[r²SCAN+rVV10] RhSbSi [Cmce]: volume of the conventional unit cell (Z = 8) = 428.4 Å³
[r²SCAN+rVV10] MnPd2Co3 [C2/m]: conventional cell volume = 155.7 Å³, number of formula units Z = 2
[r²SCAN] Mg5Pt3 [I4/mcm]: cell volume V (Z = 4) = 556.5 Å³, volume per atom = 17.39 Å³
[r²SCAN] SbSiTa [P4/nmm]: unit-cell volume = 109.2 Å³, number of formula units Z = 2
[r²SCANh] Hf3O8Sn [P1]: volume of the conventional unit cell (12 atoms) = 139.0 Å³
[r²SCAN+rVV10] NOF3 (trifluoramine oxide) [P6_3mc]: unit-cell volume = 133.0 Å³, number of formula units Z = 2
[SevenNet-l3i5 (machine-learned potential)] HfN5Nb2TaZr [Imm2]: unit cell volume (20 atoms) = 227.5 Å³, volume per atom = 11.37 Å³
[PBE+D3(BJ)] GaP (gallium phosphide): unit cell volume (8 atoms) = 162.9 Å³
[r²SCAN] LiGaSnO4 [Imma]: unit cell volume (Z = 4) = 313.0 Å³, volume per atom = 11.18 Å³
[PBE] CoFeNi2 [I-4m2]: cell volume V (Z = 2) = 88.63 Å³
[r²SCAN+rVV10] PbI2 (lead iodide) [P3m1]: unit-cell volume = 1908 Å³, number of formula units Z = 15
[r²SCANh] Mg8Cd15Zn8PdO32 [C2/m]: unit cell volume = 1428 Å³, number of atoms in the cell = 128
[PBEsol] wurtzite zinc telluride: cell volume = 111.8 Å³, number of atoms in the cell = 4
[r²SCAN] ZrCo2Zn [Fm-3m]: conventional cell volume = 213.8 Å³, number of formula units Z = 4
[PBEsol] Ti4CoAg3 [P4/mmm] (remark: doubtful: it relaxed to a cell whose proportions differ from the given one's by over 8%): unit-cell volume (8 atoms) = 123.0 Å³
[r²SCAN] B4C4LuY [P4/m]: volume of the unit cell = 99.53 Å³, number of atoms in the cell = 10, volume per atom = 9.953 Å³
[r²SCAN+rVV10] Br5CeLi [C2/c]: unit cell volume = 947.0 Å³, number of formula units Z = 4, volume per atom = 33.82 Å³
[r²SCAN] AlCu4Zn [C2/m]: cell volume = 146.6 Å³, number of formula units Z = 2
[HSE06] Ag2CdS2Se2Sn [C2]: volume of the conventional unit cell (Z = 2) = 422.7 Å³
[PBE] FeGaCrO6 [I212121]: unit-cell volume (Z = 4) = 1083 Å³
[r²SCAN] Sb2Ir2O7 [Fd-3m]: volume of the conventional unit cell = 1053 Å³, number of atoms in the cell = 88
[PBE] CGaTi2 MAX phase [P6_3/mmc]: volume of the unit cell = 110.5 Å³, number of formula units Z = 2, volume per atom = 13.81 Å³
[PET-MAD-S 1.6 (machine-learned potential)] defect chalcopyrite zinc gallium telluride: conventional cell volume (Z = 2) = 429.4 Å³, volume per atom = 30.67 Å³
[GFN1-xTB (tight binding)] AsGaInP [P3m1]: unit cell volume = 196.5 Å³, number of atoms in the cell = 8
[PET-MAD-S 1.6 (machine-learned potential)] AlHSiSr [P3m1]: conventional cell volume (4 atoms) = 76.03 Å³
[LDA] Cs2SnZn2Te4 [C2/m]: conventional cell volume = 600.5 Å³, number of atoms in the cell = 18
[r²SCAN] InPSr [Pnma]: unit-cell volume (12 atoms) = 333.2 Å³
[r²SCAN] As4Ba2Pd3Rh [P-4m2]: volume of the unit cell = 210.0 Å³, number of atoms in the cell = 10, volume per atom = 21.00 Å³
[PET-MAD-S 1.6 (machine-learned potential)] ScAlN2 [Pca21]: unit cell volume = 190.0 Å³, number of formula units Z = 4, volume per atom = 11.88 Å³
[PBEsol] Al3AsGa2Sb4 [Cm]: volume of the conventional unit cell (20 atoms) = 554.8 Å³
[SevenNet-l3i5 (machine-learned potential)] BeS3TeZn3 [R3m]: unit cell volume (hexagonal axes, 24 atoms) = 505.1 Å³
[r²SCAN] CHfNZr [R3m]: unit cell volume (hexagonal axes) = 147.8 Å³, number of atoms in the cell = 12, volume per atom = 12.32 Å³